DFT results

Formula & Functional & Li root mean square displacement (1D RMSD) at 0 K [Å] & Ga root mean square displacement (1D RMSD) at 0 K [Å] & Si root mean square displacement (1D RMSD) at 0 K [Å] & O root mean square displacement (1D RMSD) at 0 K [Å] & Cl root mean square displacement (1D RMSD) at 0 K [Å] \\
\hline
Li$_4$Ga$_3$Si$_3$O$_{12}$Cl sodalite & r²SCAN & 0.087 & 0.039 & 0.042 & 0.057 & 0.066 \\